crystal, space group, method, cell volume (hexagonal axes) [Å³], number of atoms in the cell
BaGa2B2O7, R32, r2SCAN, 565.8, 36